Computed values

Crystal; Symmetry; System; Functional; Remark; Result
Ca2Au6Si3; P-62m; -; r2SCAN meta-GGA; -; heat of formation -0.52 eV/atom
MgZr4S8; C2/m; -; r2SCAN meta-GGA; -; "average Bader volume per Mg atom 5.8 Å3; average Bader volume per Zr atom 12.8 Å3; average Bader volume per S atom 28.5 Å3"
VMg₃S₄; R3̄m; temperature: 300; Boltzmann equation in r2SCAN+rVV10; without scattering by spins; "r²SCAN+rVV10 κ_l,avg at room temperature 10.4 W m-1 K-1; minimum principal component of κ_ph(300 K) from the BTE at the r²SCAN level 9.29 W m-1 K-1; ratio of maximum to minimum directional lattice thermal conductivity at room temperature from the Boltzmann transport equation with the r2SCAN functional 1.19"
GaZn₁₆Y₂; R3m; -; r2SCAN meta-GGA; -; "position of the reflectivity dip 660 nm; R at the reflectance dip 60 %"
Cu7PS6; P213; -; r2SCAN meta-GGA; -; average volume per atom 15.9 Å3/atom
ordered Hg₀.₅Zn₀.₅O; R3̄m; -; HSE06 hybrid DFT; -; calculated minimum vertical gap between the valence and conduction bands 2.32 eV
SnGaZn₄; F4̄3m; -; r2SCAN meta-GGA; -; "perceptual lightness L* 96; a* 0.00; yellowness (b*) 0.00; CIE 1976 a,b chroma 0.00"
SnPd₆Ba₂Si; C2/m; -; r2SCAN meta-GGA; -; DOS at the Fermi level 0.41 per eV per atom
Ir₅Ru₃; Cmmm; -; r2SCAN meta-GGA; -; "ε_2^inter(0.5 eV) 58; ε_2^inter(0.75 eV) 51; ε_2^inter(1 eV) 52; ε_2^inter(1.25 eV) 45; ε_2^inter(1.5 eV) 43; ε_2^inter(2 eV) 41"
zinc tantalate; Imm2; -; r2SCAN meta-GGA; signs depend on the cell's orientation; "electronic term of the EO tensor element r33 2.42 pm/V; electronic term of the EO tensor element r42 -0.56 pm/V; electronic term of the EO tensor element r51 -0.35 pm/V; electronic term of the EO tensor element r23 -0.51 pm/V; electronic term of the EO tensor element r13 -0.30 pm/V"
InFeCuO₄; P2₁/m; -; r2SCAN+U; -; "crystal density 6.04 g/cm³; decomposition energy ΔE_d (compound minus competing phases) 28 meV atom⁻¹"
Cu4In2Sn; Cmcm; (310) surface; r2SCAN meta-GGA; -; surface energy σ 0.91 J m⁻²
amorphous 29.3Al₂O₃·44TiO₂·22.7SiO₂·4La₂O₃; -; -; r2SCAN+rVV10; a learned potential made the glass; "vibrational specific heat (harmonic, T = 500 K) 0.839 kJ/(kg K); vibrational specific heat (harmonic, T = 600 K) 0.881 kJ/(kg K)"
RuBrF₃; Cmmm; -; r2SCAN+rVV10; -; heat of formation -1.55 eV/atom
Cu₂LaCa₂Ge₂; R3̄m; -; r2SCAN+rVV10; -; "Ca 3d projected DOS at the Fermi level (states/eV per Ca atom) 0.46; La 5d projected DOS at the Fermi level (states/eV per La atom) 0.92; La 4f projected DOS at the Fermi level (states/eV per La atom) 0.073; Cu 3d projected DOS at the Fermi level (states/eV per Cu atom) 0.14; Ge 4s projected DOS at the Fermi level (states/eV per Ge atom) 0.014; Ge 4p projected DOS at the Fermi level (states/eV per Ge atom) 0.58"
BiAgBa₂O₆; C2/m; -; r2SCAN meta-GGA; -; "stiffness coefficient c11 101 GPa; stiffness coefficient c12 71.2 GPa; stiffness coefficient c13 52.5 GPa; stiffness coefficient c22 195 GPa; stiffness coefficient c23 80.7 GPa; stiffness coefficient c33 197 GPa"